formula	space group	functional	remark	result
TaNb<sub>2</sub>Mo<sub>3</sub>	Amm2	HSE12s	-	unit-cell volume (Z = 2) 197.7 Å³
MgZnS<sub>2</sub>	Cm	r²SCAN	-	unit-cell volume 505.7 Å³; number of formula units Z 6; volume per atom 21.07 Å³
MgCu2-type ZrV<sub>2</sub>	-	PBE	-	unit-cell volume 397.2 Å³; number of formula units Z 8; volume per atom 16.55 Å³
tetragonal VIr	-	OFR2	-	unit-cell volume 27.06 Å³; number of atoms in the cell 2
rock-salt CaO	Fm-3m	rigid-ion Morse (force field)	-	unit-cell volume 108.9 Å³; number of formula units Z 4
VSiC<sub>2</sub>	P3m1	PBE	-	unit-cell volume (8 atoms) 88.34 Å³
LaIrSb<sub>2</sub>	P4/nmm	BLYP	doubtful: it relaxed to a cell whose proportions differ from the given one's by over 8%	unit-cell volume 219.4 Å³; number of formula units Z 2; volume per atom 27.43 Å³
LaAgAs	P6<sub>3</sub>/mmc	optB88-vdW	-	unit-cell volume 146.8 Å³; number of formula units Z 2
Cs<sub>4</sub>Na<sub>4</sub>PoTe<sub>3</sub>	I4mm	PET-MAD-S 1.6 (machine-learned potential)	-	unit-cell volume 975.0 Å³; number of atoms in the cell 24
Mg<sub>4</sub>N<sub>2</sub>HF	Imma	PBEsol	-	unit-cell volume (Z = 4) 353.8 Å³; volume per atom 11.05 Å³
Os2B3C	Pmn21	PET-OMat-S (machine-learned potential)	-	unit-cell volume 109.9 Å³; number of atoms in the cell 12
OsGe<sub>20</sub>Te<sub>2</sub>	P-3m1	r2SCAN+rVV10	-	unit-cell volume (Z = 1) 530.8 Å³; volume per atom 23.08 Å³
HgSnSeTe	Ima2	r²SCAN	-	unit-cell volume (16 atoms) 476.2 Å³; volume per atom 29.76 Å³
Sr<sub>3</sub>CaO<sub>4</sub>	Pm-3m	HSE06	-	unit-cell volume 131.6 Å³; number of formula units Z 1
Mn<sub>2</sub>Co<sub>13</sub>Be<sub>3</sub>Si<sub>2</sub>	I4/mmm	PBE	-	unit-cell volume 420.0 Å³; number of atoms in the cell 40
LiGaOS	Pmc21	r²SCAN	-	unit-cell volume (8 atoms) 124.1 Å³
Ag<sub>2</sub>AsOF<sub>5</sub>	Imm2	r²SCAN	-	unit-cell volume 306.2 Å³; number of formula units Z 2
Ga3Al7Se15	Cc	r²SCAN	-	unit-cell volume 2535 Å³; number of formula units Z 4
CsKCuBrCl<sub>6</sub>	I-4m2	PBEsol	-	unit-cell volume 568.5 Å³; number of atoms in the cell 20; volume per atom 28.43 Å³
theta-Al2O3	C2/m	rigid-ion Morse (force field)	-	unit-cell volume 178.6 Å³; number of formula units Z 4
K<sub>2</sub>NiO<sub>2</sub>	I4/mmm	r2SCAN+U	-	unit-cell volume (Z = 2) 196.7 Å³
KMgCuSe<sub>2</sub>	P2/c	PBEsol	-	unit-cell volume (Z = 2) 254.9 Å³
Sc6MgZnO2	Fm-3m	r²SCAN	-	unit-cell volume (40 atoms) 687.3 Å³
SrCaRuH6	F-43m	r2SCANh	-	unit-cell volume 404.8 Å³; number of atoms in the cell 36
Ba<sub>2</sub>SrNiO<sub>4</sub>	C2/c	rigid-ion Morse (force field)	doubtful: it relaxed to a cell whose proportions differ from the given one's by over 8%	unit-cell volume 575.2 Å³; number of formula units Z 4
Ca<sub>2</sub>CuAl<sub>7</sub>	P4mm	PET-OMAD-S (machine-learned potential)	-	unit-cell volume 195.7 Å³; number of atoms in the cell 10
InGaAs2	Pmc21	r²SCAN	-	unit-cell volume 204.0 Å³; number of formula units Z 2
Y2Mn3Al9	Cmcm	r²SCAN	-	unit-cell volume 952.0 Å³; number of formula units Z 4
MoRu<sub>4</sub>Co	P-6m2	PBEsol	-	unit-cell volume (6 atoms) 79.35 Å³
W2B7	P63/mmc	r²SCAN	-	unit-cell volume 152.3 Å³; number of formula units Z 2
BaIn<sub>3</sub>Bi	I4mm	r2SCAN+rVV10	-	unit-cell volume 323.7 Å³; number of formula units Z 2
periclase (MgO)	-	PET-OMAD-S (machine-learned potential)	-	unit-cell volume 75.06 Å³; number of atoms in the cell 8; volume per atom 9.382 Å³